Calculated properties

Crystal	Space group	Case	Functional	Workfunction [eV]
orthorhombic CoSi2Sm(0 0 1) surface	Cmcm	terminated by CoSi2Sm over CoSi2Sm	DFT (r2SCAN)	4.00
RhSi	Pnma	(011) surface, ending in Si over Rh	DFT (r2SCAN)	4.74
MnFe2Al3	P4/mmm	(101) surface, 5.4 Å film	DFT (PBEsol)	4.28
tetragonal AlGa2Nb(1 0 1) surface	I-4m2	terminated by Ga over Nb	DFT (r2SCAN)	4.43
Mn3InC	Pm-3m	(111) surface, ending in half a plane of C over Mn3In	DFT (r2SCAN)	4.53
tetragonal Co3Ga4Mn(0 0 1) surface	P4/mmm	terminated by half a layer of Mn over Ga	DFT (r2SCAN)	3.99
LaPtSi2	Cmcm	(111) surface	DFT (r2SCAN)	3.97
tetragonal MnO4Ru(1 0 1) surface	I41md	terminated by O over RuO2	DFT (r2SCAN)	5.68
orthorhombic Hf3N2(0 1 1) surface	Immm	-	DFT (r2SCAN)	3.46
Ag2RuF8	C2/m	(100) surface, ending in F over Ag	DFT (r2SCAN)	6.91
Ta2MnB2	P4/mbm	(201) surface	DFT (r2SCAN)	4.51
tetragonal Al2Cr2MnMo(0 0 1) surface	P4mm	terminated by Cr over Cr and Al	DFT (r2SCAN)	3.84